Calculated properties

Compound  Symmetry  System  Theory  Remark  Result
lanthanum calcium oxoborate (Ca4LaO(BO3)3)  Cm  Li-on-Ca substitution, Wyckoff position 4b at (0.13, 0.32, 0.34)  r2SCAN with HSE06 band edges  further charges may be stable  ZPL (e⁻ capture at q = 0) 4.67 eV; relaxation energy for electron capture in charge state 0 1.38 eV; avg. phonon energy (e⁻ capture at q = 0) 79 meV; classical activation energy for non-radiative electron capture by a centre of charge 0 1.96 eV; emission peak energy for radiative electron capture in charge state 0 3.29 eV; PL FWHM (300 K, electron capture, initial charge 0) 0.81 eV
AgAuO2  P21/c  F-on-O substitution  r2SCAN with HSE06 band edges  -  zero-phonon transition energy for hole capture by the q = 0 defect 1.13 eV; lattice relaxation energy for hole capture by the 0 charge state 0.58 eV; average phonon energy for hole capture in charge state 0 15 meV; HR factor S, lower limit (h⁺ capture, charge state 0) 37.9; classical NMP hole-capture barrier (initial charge state 0) 0.13 eV; luminescence band maximum for radiative capture of a hole by the defect with charge 0 0.55 eV
Ba2Zr7O16  R-3  Al-on-Zr substitution, crystallographic site 18f, atomic coordinates (0.0, 0.37, 0.88)  r2SCAN with HSE06 band edges  further charges may be stable  ZPL (e⁻ capture at q = 0) 4.32 eV; relaxation energy for electron capture in charge state 0 1.88 eV; avg. phonon energy (e⁻ capture at q = 0) 50 meV; S (Huang–Rhys, lower bound) for e⁻ capture at q = 0 37.5; classical activation energy for non-radiative electron capture by a centre of charge 0 0.79 eV; emission peak energy for radiative electron capture in charge state 0 2.44 eV
Mg4TiN4  P-1  Ti vacancy  r2SCAN with HSE06 band edges  -  zero-phonon transition energy for hole capture by the q = +1 defect 1.26 eV; lattice relaxation energy for hole capture by the +1 charge state 0.72 eV; average phonon energy for hole capture in charge state +1 92 meV; HR factor S, lower limit (h⁺ capture, charge state +1) 7.8; classical NMP hole-capture barrier (initial charge state +1) 0.10 eV
β-trilithium tantalate  -  O vacancy defect, crystallographic site 8f, atomic coordinates (0.2, 0.12, 0.37)  r2SCAN with HSE06 band edges  further charges may be stable  zero-phonon transition energy for hole capture by the q = +1 defect 3.83 eV; lattice relaxation energy for hole capture by the +1 charge state 1.47 eV; average phonon energy for hole capture in charge state +1 62 meV; HR factor S, lower limit (h⁺ capture, charge state +1) 23.8; classical NMP hole-capture barrier (initial charge state +1) 0.95 eV; luminescence band maximum for radiative capture of a hole by the defect with charge +1 2.36 eV
MgZn2Se3  Cc  Fe-on-Mg substitution  r2SCAN with HSE06 band edges  -  ZPL (e⁻ capture at q = +1) 1.83 eV; relaxation energy for electron capture in charge state +1 0.26 eV; avg. phonon energy (e⁻ capture at q = +1) 24 meV; S (Huang–Rhys, lower bound) for e⁻ capture at q = +1 10.6; classical activation energy for non-radiative electron capture by a centre of charge +1 2.41 eV; emission peak energy for radiative electron capture in charge state +1 1.57 eV
C18H32CdN6O8  C2  F-on-O substitution, Wyckoff 4c, x = 0.07, y = 0.29, z = 0.31  r2SCAN+rVV10 with HSE06 band edges  -  zero-phonon transition energy for hole capture by the q = 0 defect 3.29 eV; lattice relaxation energy for hole capture by the 0 charge state 1.91 eV; average phonon energy for hole capture in charge state 0 104 meV; luminescence band maximum for radiative capture of a hole by the defect with charge 0 1.38 eV; FWHM at 300 K of the luminescence from hole capture by a centre of charge 0 1.07 eV
zinc-blende GaP  F-43m  O on P's site  HSE06  -  zero-phonon transition energy for hole capture by the q = 0 defect 1.34 eV
Sc11Nb3O24  P1  N-on-O substitution, 1a site at (0.44, 0.84, 0.76)  r2SCAN with HSE06 band edges  -  ZPL (e⁻ capture at q = 0) 3.23 eV; relaxation energy for electron capture in charge state 0 1.25 eV; avg. phonon energy (e⁻ capture at q = 0) 64 meV; S (Huang–Rhys, lower bound) for e⁻ capture at q = 0 19.4; emission peak energy for radiative electron capture in charge state 0 1.98 eV
lithium hexathiohypodiphosphate (Li4P2S6)  P-3m1  Br-on-S substitution, Wyck. 6i, x/a = 0.23, y/b = 0.77, z/c = 0.24  r2SCAN with HSE06 band edges  -  zero-phonon transition energy for hole capture by the q = 0 defect 1.93 eV; lattice relaxation energy for hole capture by the 0 charge state 0.92 eV; average phonon energy for hole capture in charge state 0 30 meV; HR factor S, lower limit (h⁺ capture, charge state 0) 30.6; classical NMP hole-capture barrier (initial charge state 0) 0.28 eV; luminescence band maximum for radiative capture of a hole by the defect with charge 0 1.01 eV
YSbSe3  P21/m  Se-on-Sb antisite  r2SCAN+rVV10 with HSE06 band edges  -  zero-phonon transition energy for hole capture by the q = -2 defect 0.80 eV; lattice relaxation energy for hole capture by the -2 charge state 0.52 eV; average phonon energy for hole capture in charge state -2 5 meV; HR factor S, lower limit (h⁺ capture, charge state -2) 112.5; classical NMP hole-capture barrier (initial charge state -2) 0.04 eV
monoclinic sodium metathioantimonite  C2/c  S-on-Sb antisite  r2SCAN with HSE06 band edges  further charges may be stable  ZPL (e⁻ capture at q = +1) 1.40 eV; relaxation energy for electron capture in charge state +1 1.08 eV; avg. phonon energy (e⁻ capture at q = +1) 14 meV; S (Huang–Rhys, lower bound) for e⁻ capture at q = +1 76.8; classical activation energy for non-radiative electron capture by a centre of charge +1 0.02 eV
K3(CO3)F  R-3c  K self-interstitial  r2SCAN with HSE06 band edges  further charges may be stable  zero-phonon transition energy for hole capture by the q = 0 defect 5.04 eV; lattice relaxation energy for hole capture by the 0 charge state 2.00 eV; average phonon energy for hole capture in charge state 0 96 meV; HR factor S, lower limit (h⁺ capture, charge state 0) 20.8; luminescence band maximum for radiative capture of a hole by the defect with charge 0 3.04 eV
CaAg2O4  I41/a  O self-interstitial  r2SCAN with HSE06 band edges  -  ZPL (e⁻ capture at q = +1) 1.61 eV; relaxation energy for electron capture in charge state +1 0.20 eV; avg. phonon energy (e⁻ capture at q = +1) 52 meV; S (Huang–Rhys, lower bound) for e⁻ capture at q = +1 3.7; classical activation energy for non-radiative electron capture by a centre of charge +1 2.54 eV; emission peak energy for radiative electron capture in charge state +1 1.41 eV
zinc-blende CdTe  F-43m  W on Cd's site  r2SCAN+rVV10 with HSE06 band edges  -  ZPL (e⁻ capture at q = +2) 0.81 eV; relaxation energy for electron capture in charge state +2 0.22 eV; avg. phonon energy (e⁻ capture at q = +2) 13 meV; S (Huang–Rhys, lower bound) for e⁻ capture at q = +2 16.7; classical activation energy for non-radiative electron capture by a centre of charge +2 0.40 eV; emission peak energy for radiative electron capture in charge state +2 0.59 eV
Y6SeO12  R-3  interstitial Y  r2SCAN with HSE06 band edges  further charges may be stable  ZPL (e⁻ capture at q = +3) 2.88 eV; classical activation energy for non-radiative electron capture by a centre of charge +3 0.07 eV
K2ThSeS2  C2/m  Y on Th's site  r2SCAN+rVV10 with HSE06 band edges  -  ZPL (e⁻ capture at q = 0) 2.60 eV; relaxation energy for electron capture in charge state 0 0.98 eV; avg. phonon energy (e⁻ capture at q = 0) 18 meV; S (Huang–Rhys, lower bound) for e⁻ capture at q = 0 54.8; classical activation energy for non-radiative electron capture by a centre of charge 0 0.67 eV; emission peak energy for radiative electron capture in charge state 0 1.62 eV
normal spinel dimagnesium titanate  -  F-on-O substitution  r2SCAN with HSE06 band edges  -  zero-phonon transition energy for hole capture by the q = 0 defect 4.52 eV; lattice relaxation energy for hole capture by the 0 charge state 1.48 eV; average phonon energy for hole capture in charge state 0 54 meV; HR factor S, lower limit (h⁺ capture, charge state 0) 27.2; classical NMP hole-capture barrier (initial charge state 0) 1.56 eV; luminescence band maximum for radiative capture of a hole by the defect with charge 0 3.04 eV
TlSbP2S6  P21  Br on S's site, site 2a at 0.33 0.42 0.0  r2SCAN+rVV10 with HSE06 band edges  -  ZPL (e⁻ capture at q = 0) 1.37 eV; relaxation energy for electron capture in charge state 0 0.98 eV; avg. phonon energy (e⁻ capture at q = 0) 21 meV; S (Huang–Rhys, lower bound) for e⁻ capture at q = 0 47.3; classical activation energy for non-radiative electron capture by a centre of charge 0 0.04 eV
Rb2Cu2TiS4  P42/mcm  N-on-S substitution  r2SCAN with HSE06 band edges  -  ZPL (e⁻ capture at q = 0) 1.41 eV; relaxation energy for electron capture in charge state 0 0.33 eV; avg. phonon energy (e⁻ capture at q = 0) 42 meV; S (Huang–Rhys, lower bound) for e⁻ capture at q = 0 7.9; classical activation energy for non-radiative electron capture by a centre of charge 0 0.90 eV; emission peak energy for radiative electron capture in charge state 0 1.08 eV
tetragonal LaOF  P4/nmm  S on F's site  r2SCAN with HSE06 band edges  -  ZPL (e⁻ capture at q = 0) 4.70 eV; relaxation energy for electron capture in charge state 0 1.04 eV; avg. phonon energy (e⁻ capture at q = 0) 45 meV; S (Huang–Rhys, lower bound) for e⁻ capture at q = 0 23.1; emission peak energy for radiative electron capture in charge state 0 3.66 eV
Ba(NO3)Cl  Pnma  Dy-on-Ba substitution  r2SCAN with HSE06 band edges  further charges may be stable  zero-phonon transition energy for hole capture by the q = -1 defect 3.50 eV; lattice relaxation energy for hole capture by the -1 charge state 2.15 eV; luminescence band maximum for radiative capture of a hole by the defect with charge -1 1.36 eV; FWHM at 300 K of the luminescence from hole capture by a centre of charge -1 0.85 eV
Sr3CaHf4O12  Pm  O vacancy defect, Wyckoff position 1b at (0.07, 0.5, 0.51)  r2SCAN with HSE06 band edges  further charges may be stable  zero-phonon transition energy for hole capture by the q = +1 defect 3.58 eV; average phonon energy for hole capture in charge state +1 54 meV; luminescence band maximum for radiative capture of a hole by the defect with charge +1 2.61 eV
Hf2N2S  Immm  Hf vacancy defect  r2SCAN with HSE06 band edges  -  ZPL (e⁻ capture at q = +2) 1.67 eV; relaxation energy for electron capture in charge state +2 0.83 eV; avg. phonon energy (e⁻ capture at q = +2) 28 meV; S (Huang–Rhys, lower bound) for e⁻ capture at q = +2 29.4; classical activation energy for non-radiative electron capture by a centre of charge +2 0.22 eV; emission peak energy for radiative electron capture in charge state +2 0.85 eV